Simulation summary

Pb3HfTi2O9 (Cmmm, no. 65) / PBEsol / volume of the unit cell: 381.9 Å³ / number of formula units Z: 2
Cu3Mo2O9 (Pnma, no. 62) / r²SCAN+U+rVV10 / volume of the unit cell (56 atoms): 751.5 Å³
Sr2AuCu (R3m, no. 160) / vdW-DF-cx / volume of the unit cell (hexagonal axes, 12 atoms): 377.8 Å³
NaNbN2 (Pna21) / r2SCAN / volume of the unit cell: 248.0 Å³ / number of formula units Z: 4
beta1-Cu3Al (Fm-3m) / PBE / volume of the unit cell (Z = 4): 202.3 Å³ / volume per atom: 12.65 Å³
PbGe3STe2Se (Cm, no. 8) / PBEsol / volume of the unit cell: 399.2 Å³ / number of formula units Z: 2
SiGe5N8 (Pm) / PBE / volume of the unit cell (14 atoms): 172.6 Å³
HfSnGe2O8 (P-1, no. 2) / LDA / volume of the unit cell: 126.7 Å³ / number of atoms in the cell: 12
TlGaSe2 (I4/mcm, no. 140) / PBEsol / volume of the unit cell: 404.2 Å³ / number of formula units Z: 4
Hf4Zn2In5 (P2/m, no. 10) / HISS / volume of the unit cell: 224.0 Å³ / number of formula units Z: 1
Ni9ZnP2 (P4/mmm, no. 123) / HSE06 / volume of the unit cell: 126.1 Å³ / number of formula units Z: 1
CaC2-type LuC2 / OFR2 / volume of the unit cell (6 atoms): 74.88 Å³ / volume per atom: 12.48 Å³
SnGeSi2O8 (P1, no. 1) / PBEsol / volume of the unit cell: 192.7 Å³ / number of formula units Z: 1 / volume per atom: 16.06 Å³
CsPuTe2 (R-3m, no. 166) / r²SCAN+rVV10 / volume of the unit cell (hexagonal axes): 490.7 Å³ / number of formula units Z: 3
NdFe6Te8 (R-3) / PBE / volume of the unit cell (hexagonal axes): 1018 Å³ / number of atoms in the cell: 45
Sc2GaN3 (I4/mmm, no. 139) / SevenNet-l3i5+D3(BJ) (machine-learned potential) / volume of the unit cell: 129.5 Å³ / number of formula units Z: 2 / volume per atom: 10.79 Å³
CsRbMg2Sb2 (P4mm, no. 99) / PET-OMAD-S (machine-learned potential) / volume of the unit cell: 205.4 Å³ / number of formula units Z: 1
Sr4Mg2WTeO12 (R-3, no. 148) / r²SCAN+rVV10 / volume of the unit cell (hexagonal axes, Z = 3): 736.8 Å³ / volume per atom: 12.28 Å³
Cs2CaYbBi2 (P-4m2, no. 115) / r²SCAN+rVV10 / volume of the unit cell: 264.2 Å³ / number of atoms in the cell: 6
Pb4MgS3Se2 (I4mm, no. 107) / HSE06 / volume of the unit cell: 527.3 Å³ / number of atoms in the cell: 20
monoclinic CsSnCl3 / PBEsol / volume of the unit cell (20 atoms): 670.5 Å³ / volume per atom: 33.53 Å³
Ti4NbCo (P4/mmm, no. 123) / r2SCAN / volume of the unit cell (Z = 1): 96.15 Å³
KIn2 (Imma, no. 74) / r²SCAN+rVV10 / volume of the unit cell (12 atoms): 373.6 Å³ / volume per atom: 31.13 Å³
MnTiVSe2S2 (Cm, no. 8) / r2SCAN / volume of the unit cell (Z = 2): 268.8 Å³